{"compound": "Cr2GeC MAX phase", "space_group": "P63/mmc", "method": "vdW-DF-cx", "volume of the unit cell [Å³]": 87.60, "number of atoms in the cell": 8, "volume per atom [Å³]": 10.95}
{"compound": "Ba2Zn2PSbF2", "space_group": "P4mm", "method": "TM", "volume of the unit cell [Å³]": 172.1, "number of formula units Z": 1}
{"compound": "Ga2TaSbO8", "space_group": "P2/c", "method": "r2SCAN", "volume of the unit cell (Z = 2) [Å³]": 255.1, "volume per atom [Å³]": 10.63}
{"compound": "Ca2FePtO6", "space_group": "R-3", "method": "PBEsol", "volume of the unit cell (hexagonal axes) [Å³]": 329.5, "number of atoms in the cell": 30}
{"compound": "Au2GeSe3", "space_group": "Imm2", "method": "PET-OMat-S (machine-learned potential)", "volume of the unit cell [Å³]": 314.1, "number of atoms in the cell": 12}
{"compound": "Ru2AlCu", "space_group": "R-3m", "method": "r2SCAN", "volume of the unit cell (hexagonal axes, Z = 3) [Å³]": 159.8}
{"compound": "ErOCl", "space_group": "R-3m", "method": "r2SCAN+rVV10", "volume of the unit cell (hexagonal axes, Z = 6) [Å³]": 333.2}
{"compound": "SrGa2S2Se2", "space_group": "Cccm", "method": "PBEsol", "volume of the unit cell [Å³]": 689.0, "number of formula units Z": 4}
{"compound": "TiCuAl", "space_group": "F-43m", "method": "SevenNet-0 (machine-learned potential)", "volume of the unit cell [Å³]": 196.1, "number of formula units Z": 4}
{"compound": "RaPdZn", "space_group": "P-6m2", "method": "r2SCAN", "volume of the unit cell (Z = 1) [Å³]": 84.18}
{"compound": "B2 RhGa", "method": "PBE", "volume of the unit cell [Å³]": 27.98, "number of formula units Z": 1, "volume per atom [Å³]": 13.99}
{"compound": "LuBiB15C11N15H26Te3", "space_group": "P1", "method": "r2SCAN+rVV10", "volume of the unit cell (Z = 1) [Å³]": 732.2}
{"compound": "L10 NiFe", "method": "SevenNet-l3i5 (machine-learned potential)", "volume of the unit cell (Z = 1) [Å³]": 22.52}
{"compound": "Sr3MgIn", "space_group": "Cmcm", "method": "PET-OMAD-S (machine-learned potential)", "volume of the unit cell [Å³]": 738.7, "number of formula units Z": 4}
{"compound": "LaMnAsSe", "space_group": "P4/nmm", "method": "r2SCAN", "volume of the unit cell [Å³]": 222.2, "number of formula units Z": 2}
{"compound": "Ca3BaS", "space_group": "Pm-3m", "method": "PBE", "volume of the unit cell (5 atoms) [Å³]": 195.4}